Simulation summary

Crystal & Space group & System & Method & Result \\
\hline
La2AlTe & P4/mmm & on the lattice of La2GaTe & hybrid DFT (HSE06) & density of states within about 0.2 eV of the Fermi level 0.678 states/eV per atom; mean Fermi velocity 3.393 10⁵ m/s \\
NiCuAl3 & R3m & (11-20) surface, 8.3 Å film & r2SCAN+rVV10 & density of states within about 0.2 eV of the Fermi level 0.460 states/eV per atom \\